Computed values

[HSE06] GaO glass (atomic ratio Ga:O = 40:60), point defect Ti_{Ga}, site-to-site average (remark: this method failed its lab check; a learned potential made the glass; only 1 of 6 sites gave a value): Hubbard correlation energy U_eff of the center with charge 0 = 1.09 eV
[HSE06] ZrAlO glass (atomic ratio Zr:Al:O = 18.2:18.2:63.6), point defect Rh_{Al}, site-to-site average (remark: this method failed its lab check; a learned potential made the glass): Hubbard correlation energy U_eff of the center with charge 0 = 1.21 eV, Hubbard correlation energy U_eff of the center with charge -1 = 0.93 eV